{"compound": "BeO4Y2", "space_group": "#62", "method": "r²SCAN", "ρ [g/cm³]": 4.58, "ΔE vs. competing phases [meV/atom]": 29, "E_coh per atom [eV/atom]": 6.93}